MgRhGa2 [Cmcm] by DFT (r2SCAN) => states at the Fermi level per eV per atom of its element (Rh 4d) 0.40, states at the Fermi level per eV per atom of its element (Ga 4s) 0.037, states at the Fermi level per eV per atom of its element (Ga 4p) 0.37
Sr2CaPt4Sb3 [P-4m2] by DFT (r2SCAN) => states at the Fermi level per eV per atom of its element (Sr 4d) 0.39, states at the Fermi level per eV per atom of its element (Ca 3d) 0.23, states at the Fermi level per eV per atom of its element (Pt 5d) 0.32, states at the Fermi level per eV per atom of its element (Sb 5s) 0.049, states at the Fermi level per eV per atom of its element (Sb 5p) 0.44